When interstitial H next to a Cd-for-Ga substitution in zinc blende GaP (F4̄3m) is calculated with HSE06, the E_b (p-type limit, E_F = E_v, positive = bound) is 0.88 eV, the E_b (E_F = E_v + E_g/2, positive = bound) is 0.88 eV, the E_b (n-type limit, E_F = E_c, positive = bound) is -0.43 eV and the E_b (neutral defects, positive = bound) is 2.51 eV.